r²SCAN+U+rVV10 shifted to the HSE06 gap run on CoCl2·H2O (Pna21) finished: n (E ∥ a, λ = 589 nm) = 1.79, refractive index nb at 589 nm = 1.76, refractive index nc at 589 nm = 1.79
r²SCAN+rVV10 shifted to the HSE06 gap run on Pt(NH3)2(OH)Cl·H2O (P21/c) finished: refractive index at 589 nm for light polarized at 20° to a = 1.71, refractive index nb at 589 nm = 1.72, n at 589 nm along the indicatrix axis 40° from the crystallographic c axis = 1.79
r²SCAN+rVV10 shifted to the HSE06 gap run on monoclinic ordered GeSe0.5S0.5 (P21/m, monoclinic) finished: refractive index nb at 589 nm = 4.13, n at 589 nm along the indicatrix axis 26° from the crystallographic c axis = 4.16, refractive index at 589 nm for light polarized at 27° to a = 4.50
r²SCAN+rVV10 shifted to the HSE06 gap run on triclinic C16H15 (P-1, triclinic) finished: refractive index at 589 nm for light polarized at 36° to a = 0.00, principal refractive index at 589 nm (47° from b) = 2.38, n at 589 nm along the indicatrix axis 22° from the crystallographic c axis = 2.42
r²SCAN+rVV10 shifted to the HSE06 gap run on Na2CeSb2S6 (C2/m) finished: refractive index n for 589 nm light polarised almost normal to the a–b plane = 2.65, refractive index nb at 589 nm = 3.15, refractive index at 589 nm for light polarized at 4° to a = 3.57
r²SCAN+rVV10 shifted to the HSE06 gap run on monoclinic Ag2TeSeS2 (Cc, monoclinic) finished: n at 589 nm along the indicatrix axis 51° from the crystallographic c axis = 3.82, refractive index at 589 nm for light polarized at 22° to a = 4.16, refractive index nb at 589 nm = 4.46
r²SCAN shifted to the HSE06 gap run on rhombohedral ReCa3Na3O8 (R-3m, rhombohedral) finished: ordinary-ray index of refraction at a wavelength of 589 nm = 2.09, refractive index nc at 589 nm = 2.01
r²SCAN shifted to the HSE06 gap run on rhombohedral Sr10N5BrCl4 (R-3m, rhombohedral) finished: ordinary-ray index of refraction at a wavelength of 589 nm = 2.16, refractive index nc at 589 nm = 2.17
r²SCAN+rVV10 shifted to the HSE06 gap run on monoclinic PaCa2K3S6 (C2/m, monoclinic) finished: refractive index at 589 nm normal to the ab plane = 2.11, refractive index nb at 589 nm = 2.19, n (E ∥ a, λ = 589 nm) = 2.19
r²SCAN+rVV10 shifted to the HSE06 gap run on triclinic NH4CuWSe4 (P1, triclinic) finished: refractive index n for 589 nm light polarised almost normal to the a–b plane = 3.16, principal refractive index at 589 nm (39° from b) = 3.24, refractive index at 589 nm for light polarized at 14° to a = 3.48
r²SCAN+rVV10 shifted to the HSE06 gap run on orthorhombic InCs2Sb (Amm2, orthorhombic) finished: n (E ∥ a, λ = 589 nm) = 4.04, refractive index nb at 589 nm = 2.27, refractive index nc at 589 nm = 3.00
r²SCAN shifted to the HSE06 gap run on monoclinic Pu2Ba3NaO9 (Cm, monoclinic) finished: refractive index at 589 nm for light polarized at 31° to a = 2.13, refractive index nb at 589 nm = 2.13, n at 589 nm along the indicatrix axis 32° from the crystallographic c axis = 2.24
r²SCAN shifted to the HSE06 gap run on Na2SnF4 (C2/c) finished: refractive index nb at 589 nm = 1.59, n at 589 nm along the indicatrix axis 4° from the crystallographic c axis = 1.61, refractive index at 589 nm nearly parallel to a* = 1.62
r²SCAN shifted to the HSE06 gap run on tetragonal Bi2Ni4Zr3Sb2 (I-42m, tetragonal) finished: ordinary-ray index of refraction at a wavelength of 589 nm = 5.44, refractive index nc at 589 nm = 5.50
r²SCAN+rVV10 shifted to the HSE06 gap run on orthorhombic ordered ZnI1.5Br0.5 (Pmm2, orthorhombic) finished: n (E ∥ a, λ = 589 nm) = 2.11, refractive index nb at 589 nm = 2.16, refractive index nc at 589 nm = 2.14
r²SCAN+rVV10 shifted to the HSE06 gap run on orthorhombic CuCsBr3 (C2221, orthorhombic) finished: n (E ∥ a, λ = 589 nm) = 3.13, refractive index nb at 589 nm = 3.47, refractive index nc at 589 nm = 3.51
r²SCAN shifted to the HSE06 gap + spin-orbit coupling run on vacancy-ordered double perovskite Rb2TeI6 (P4/mnc, tetragonal) finished: ordinary-ray index of refraction at a wavelength of 589 nm = 3.72, refractive index nc at 589 nm = 3.41
r²SCAN shifted to the HSE06 gap run on orthorhombic RuAgNa2F8 (Cmmm, orthorhombic) finished: n (E ∥ a, λ = 589 nm) = 3.08, refractive index nb at 589 nm = 1.60, refractive index nc at 589 nm = 0.12
r²SCAN shifted to the HSE06 gap run on orthorhombic Mo2YKO8 (Pbcn, orthorhombic) finished: n (E ∥ a, λ = 589 nm) = 1.99, refractive index nb at 589 nm = 1.99, refractive index nc at 589 nm = 1.98
r²SCAN+U shifted to the HSE06 gap run on trigonal AlFeCu2O4 (P-3m1, trigonal) finished: ordinary-ray index of refraction at a wavelength of 589 nm = 3.09, refractive index nc at 589 nm = 2.78
r²SCAN shifted to the HSE06 gap + spin-orbit coupling run on tetragonal ThNAt (P4/nmm, tetragonal) finished: ordinary-ray index of refraction at a wavelength of 589 nm = 2.71, refractive index nc at 589 nm = 2.54
r²SCAN+U shifted to the HSE06 gap run on monoclinic MoLiNaF6 (C2/c, monoclinic) finished: n at 589 nm along the indicatrix axis 33° from the crystallographic c axis = 1.51, refractive index at 589 nm for light polarized at 33° to a = 1.56, refractive index nb at 589 nm = 1.57
r²SCAN+rVV10 shifted to the HSE06 gap run on Na2BiNpSe4 (P2/m) finished: refractive index n for 589 nm light polarised almost normal to the a–b plane = 2.75, refractive index at 589 nm for light polarized at 5° to a = 2.99, refractive index nb at 589 nm = 3.43
r²SCAN shifted to the HSE06 gap run on CaB8O11(OH)4 (P21) finished: refractive index nb at 589 nm = 1.49, refractive index along a* (λ = 589 nm) = 1.51, refractive index nc at 589 nm = 1.57